Computed values

According to G0W0+BSE, K2AgRhH6 (P-3m1) (on the lattice of Rb2AgRhH6) has an energy of the lowest bright exciton of 3.750 eV and a refractive index at 589 nm with excitons of 1.920.
According to DFT-r2SCAN, TlBa₂O₃Br (P4/nmm, No. 129) has an energy of formation of -2.12 eV/atom.
According to perturbation theory (r²SCAN), Bi3AlS6 (Cmc21) has an electronic permittivity, as AMSET was given it of 10.6.
According to r²SCAN+U shifted to the HSE06 gap, Cu2CoFe3(PO4)6 (R3) has a refractive index at 589 nm (across c) of 1.31 and a refractive index at 589 nm (along c) of 1.47.
According to DFT-r2SCAN, SrIr5Zn7 (Imm2) has a reflectance (450 nm) of 53 %, a reflectance (550 nm) of 57 %, a reflectance (633 nm) of 57 % and a reflectance (650 nm) of 56 %.
According to DFT-r2SCAN, Ag4Au4In3 (Immm) has a mean interband ε2 from 800 to 2500 nm of 40.
At the DFT-HSE06 level, Sr₂Cu₄Ge₃Si (P-4m2, No. 115) shows a computed band gap of 0.00 eV.
According to DFT-HSE06, Rb_Cs (9-fold site) in Cs₃HSe₂O₈ phase III (1-in-6 replacement) (remark: doubtful: the cells may differ in a second way, such as a distortion that only some of them made, so their differences needn't come from the stated change) has a substitution energy of 0.08 eV.
According to DFT-r2SCAN, ScSiO₂N (P6₃cm, No. 185) has a density of 4.07 g/cm³ and a cohesive energy of 6.54 eV/atom.
At the r²SCAN+SOC level, VMnAlB₂ (Amm2, No. 38) shows an orbital moments (spins along a, V) of -0.001 μB.
At the r²SCAN+U level, Sr₂SnVO₆ (P2₁/c, No. 14) shows an energy above hull of 49 meV/atom, a density of 5.90 g/cm³ and a formation energy with spin-orbit coupling of -2.726 eV/atom.
At the DFT-r2SCAN level, Ce₃Am₂O₁₀ (C2/m, No. 12) shows an energy above hull of 13 meV/atom, a cohesive energy of 6.45 eV/atom, a density of 8.90 g/cm³ and a formation energy with spin-orbit coupling of -3.511 eV/atom.
At the DFT-r2SCAN level, Hf6CoSb2 (P-62m) shows a volume of 20.4 Å³/atom.
At the PET-OMat-S (machine-learned potential) level, Nb₄CN₃ (P-3m1, No. 164) shows a volume of 11.0 Å³/atom.
At the r²SCAN+rVV10 level, InHfTe₂ (R3m, No. 160) shows a resistivity times mean free path along worst axis of 58.1 ×10⁻¹⁶ Ω m².
At the DFT-r2SCAN level, Al_Fe in Ta₃W₂Fe (P4/mmm, No. 123) (1-in-4 replacement) shows a density of states within about 0.4 eV of the Fermi level of 0.668 states/eV per atom, a spin polarisation near the Fermi level of 10.27 %, a net spin moment of the cell of 3.241 μB and a largest spin moment on one atom of 2.109 μB.
At the Boltzmann transport at a constant relaxation time (r²SCAN's bands fitted to HSE06's, with spin-orbit coupling) level, BiSb3Te6 (R3m) (temperature: 300, bands: hse06) shows a Seebeck coefficient without doping at 300 K of 135 μV/K.
At the DFT-r2SCAN level, Y₃Ga₂Sn₃ (Cmcm, No. 63) shows a reflectance (450 nm) of 54 %, a reflectance (550 nm) of 56 %, a reflectance (633 nm) of 57 % and a reflectance (650 nm) of 58 %.
At the DFT-r2SCAN level, Zr₃WN₆ (Cmc2₁, No. 36) shows an energy of formation of -1.42 eV/atom.
According to r²SCAN+rVV10, RbSiHSe₃ (C2/m, No. 12) has a mean electron mass of 0.53 m_e.
According to DFT-r2SCAN, MgHfIr2 (P4/mmm) has a shear modulus of 81.7 GPa, a Young's modulus of 214 GPa, a Poisson ratio of 0.31, a density of 15.1 g/cm³, a hydrostatic bulk modulus of 186 GPa and a universal anisotropy index of 1.2.
At the r²SCAN+rVV10 level, TiSnSe₄ (P2/m, No. 10) shows an electrons per atom (filled shells, Ti 3d) of 2.5, a band centre from the Fermi level (filled shells, Ti 3d) of -2.44 eV, an electrons per atom (filled shells, Sn 5s) of 1.3, a band centre from the Fermi level (filled shells, Sn 5s) of -7.79 eV, an electrons per atom (filled shells, Sn 5p) of 2.1 and an electrons per atom (filled shells, Se 4p) of 4.5.
At the DFT-HSE06 level, Cs₃KNp₂Se₆ (C2/m, No. 12) shows a computed band gap of 1.76 eV.
According to r²SCAN+rVV10 shifted to the HSE06 gap, Cs₂PCl₇ (Fm-3m, No. 225) has a refractive index at long wavelengths of 2.10, an electronic permittivity of 4.42, a refractive index at 589 nm of 2.56, an onset of direct absorption at 1 per μm of 2.35 eV, a computed onset above band gap of 0.47 eV and an onset of direct absorption at 10 per μm of 2.47 eV.